When TiCu in R-3m is calculated with PET-OMat-S (machine-learned potential), the cell volume (hexagonal axes) is 86.27 Å³ and the number of formula units Z is 3.
When Ni2Lu2GeSi in No. 187 is calculated with DFT (PBEsol), the volume of the conventional unit cell is 97.71 Å³, the number of formula units Z is 1 and the volume per atom is 16.28 Å³.
When HfTiRuPtSb2 in Cc is calculated with r²SCAN+rVV10, the unit cell volume (24 atoms) is 479.7 Å³.
We ran r2SCAN meta-GGA on BiBaLiI3Cl3 in No. 1 and found that its unit cell volume (9 atoms) is 321.3 Å³ and its volume per atom is 35.70 Å³.
We ran DFT-LDA on In4Se3S in No. 156 and found that its volume of the unit cell is 218.8 Å³ and its number of formula units Z is 1.
When double perovskite barium zinc tungstate is calculated with HSE06 hybrid DFT, the cell volume is 535.5 Å³ and the number of atoms in the cell is 40.
We ran r2SCAN meta-GGA on PtGeTe in No. 198 and found that its unit-cell volume is 249.6 Å³ and its number of formula units Z is 4.
We ran r2SCAN meta-GGA on Ti3IrTe6 in R-3 and found that its cell volume V (hexagonal axes) is 734.1 Å³ and its number of atoms in the cell is 30.